monoclinic Al$_2$BN$_4$Y (space group P2/m) by SCAN → calculated band gap 0.69 eV
orthorhombic Pd$_4$V$_5$W$_3$ (space group Imm2) by DFT (PBEsol) → calculated band gap 0.00 eV
cubic CeOs$_4$P$_{12}$ (space group Im$\bar{3}$) by HSE06 hybrid DFT → calculated band gap 0.00 eV; vs experiment: optical gap = 0.3 eV (filled skutterudite, optical)
orthorhombic AgCaO$_4$V (space group Pnma) by r2SCAN meta-GGA → calculated band gap 2.57 eV
monoclinic NbO$_8$P$_2$Rb (space group P2$_1$/c) by HSE06 hybrid DFT → calculated band gap 5.13 eV
tetragonal AsIn$_4$NP$_2$ (space group P$\bar{4}$m2) by WC → calculated band gap 0.00 eV
rhombohedral AlAsNTl (space group R3m) by HSE06 hybrid DFT → calculated band gap 0.00 eV
orthorhombic FeGeSi (space group Cmce) by HSE06 hybrid DFT → calculated band gap 1.33 eV
rhombohedral Ba$_3$Cr$_2$O$_8$ (barium chromate(V)) (space group R$\bar{3}$m) by BLYP → calculated band gap 0.00 eV
hexagonal Be$_3$P$_2$ (beryllium phosphide) (space group P6$_3$/mmc) by HSE06 hybrid DFT → calculated band gap 1.89 eV
triclinic ordered K$_{0.5}$Na$_{0.5}$NiO$_2$ (space group P1) by HSE06 hybrid DFT → calculated band gap 3.14 eV
monoclinic Am$_2$CrO$_6$Ta (space group C2/m) by HSE06 hybrid DFT → calculated band gap 0.51 eV
monoclinic AsCCuLi$_2$O$_7$ (space group P2$_1$/m) by r2SCAN meta-GGA → calculated band gap 0.53 eV
triclinic AlCdGaSe$_3$Te (space group P1) by GW (G0W0@r2SCAN) → calculated band gap 2.88 eV
Al3W2V (space group P4/mmm), on the lattice of Ta3W2V by HSE06 hybrid DFT → calculated band gap 0.00 eV
orthorhombic indium vanadate, +1% biaxial strain in the (001) plane by HSE06 hybrid DFT → calculated band gap 4.79 eV